Calculated properties

r2SCAN with HSE06 band edges run on LaMg₂N₄Nb (space group Pmn2₁, #31), Zr substituting for La (remark: further charges may be stable) finished: E(+/0) - E_VBM = 2.91 eV